Simulation summary

At the r²SCAN level, Ca2Ni3IrAs4 (P-4m2, no. 115) shows an average Bader volume of Ca of 12.9 Å^3, an average Bader volume of Ni of 13.5 Å^3, an average Bader volume of Ir of 21.6 Å^3 and an average Bader volume of As of 19.4 Å^3.
At the r²SCAN level, LiTb2CuO2Se2 (P-4m2) shows an average Bader volume of Li of 3.2 Å^3, an average Bader volume of Tb of 15.1 Å^3, an average Bader volume of Cu of 15.3 Å^3, an average Bader volume of O of 12.3 Å^3 and an average Bader volume of Se of 29.8 Å^3.
According to r²SCAN, TaSnSb (Fddd) has an average Bader volume of Ta of 16.8 Å^3, an average Bader volume of Sn of 23.8 Å^3 and an average Bader volume of Sb of 25.6 Å^3.
At the r²SCAN level, Sc(O2)(PO4) (P21/c, no. 14) shows an average Bader volume of Sc of 10.1 Å^3, an average Bader volume of P of 2.8 Å^3 and an average Bader volume of O of 17.3 Å^3.
According to r²SCAN, HoBi2O4I (P4/mmm, no. 123) has an average Bader volume of Ho of 12.8 Å^3, an average Bader volume of Bi of 20.4 Å^3, an average Bader volume of O of 13.4 Å^3 and an average Bader volume of I of 40.0 Å^3.
At the r²SCAN level, Y3Rh7Pd2 (R-3m, no. 166) shows an average Bader volume of Y of 14.7 Å^3, an average Bader volume of Rh of 18.4 Å^3 and an average Bader volume of Pd of 17.4 Å^3.
At the r²SCAN level, Pt2Sn (I4/mmm, no. 139) shows an average Bader volume of Pt of 21.3 Å^3 and an average Bader volume of Sn of 15.3 Å^3.
According to r²SCAN, PdAgAu2 (P4/mmm, no. 123) has an average Bader volume of Pd of 15.9 Å^3, an average Bader volume of Ag of 15.0 Å^3 and an average Bader volume of Au of 18.0 Å^3.